Calculated properties

1. 2H-tungsten diselenide, -0.75% biaxial strain in the (0001) plane: PBE+D3(BJ) strain-induced change in total energy 1.717 meV/atom, direction-averaged in-plane stress σ_ip (positive for tension) -1.802 GPa
2. Ga4SbAs3 (P222_1): the study of doping limits (r2SCAN+rVV10, against HSE06's band edges) E_C − E_F at the n-type doping limit -0.26 eV, p-type doping limit relative to the valence band maximum -0.84 eV
3. Gd6CoCuCd (Immm): DFT-r2SCAN net magnetization 5.12 μB/atom
4. antiperovskite Fe3SnC: DFT-r2SCAN largest atomic magnetic moment 2.20 Bohr magnetons, spontaneous magnetization 0.00 T, abs((N_↑ − N_↓)/(N_↑ + N_↓)) at E_F 0.0 %, ferromagnetic stabilization energy relative to the lowest competing magnetic order -63 meV per magnetic atom